With DFT (r2SCAN), we obtain for Ti2VZn (P4/mmm) a product of resistivity and electron mean free path along the least favourable axis of 41.3 ×10⁻¹⁶ Ω m².
With DFT (r2SCAN), we obtain for Au2GaBi (R-3m) a spectral width of the hyperbolic regime of 0.00 eV and an average imaginary part of the interband relative permittivity (800–2500 nm) of 53.